{"formula": "F-43m AlSb(110) on Fm-3m PbSe(110)", "xc": "r2SCAN+rVV10", "work of separation (WoS) [J/m^2]": 1.10, "shortest film–substrate distance [Å]": 2.44}
{"formula": "Co2FeAl(100) (Fm-3m) grown on CaS(100) (Fm-3m)", "xc": "r2SCAN+rVV10", "remark": "this method failed a lab check: work of separation", "work of separation (WoS) [J/m^2]": 1.23}
{"formula": "Pmmm KAuO2(010) on F-43m InP(110), fit 2", "xc": "r2SCAN+rVV10", "work of separation (WoS) [J/m^2]": 0.268, "shortest film–substrate distance [Å]": 3.11, "interface dipole barrier [eV]": -1.21}
{"formula": "Fm-3m Au(111) on R3c LiTaO3(11-20)", "xc": "r2SCAN+rVV10", "remark": "this method failed a lab check: work of separation", "work of separation (WoS) [J/m^2]": 0.657}